Formula, Space group, Case, Method, Result
InP, -, +1% uniaxial strain parallel to [111], LDA, strain energy 0.870 meV per atom; uniaxial normal stress (compression negative) 1.118 GPa
PdPtS2, Pmmm, -, r²SCAN+rVV10, mass per unit volume 8.19 g/cc; E_compound − E_competing phases 12 meV per atom; energy of cohesion 4.66 eV atom⁻¹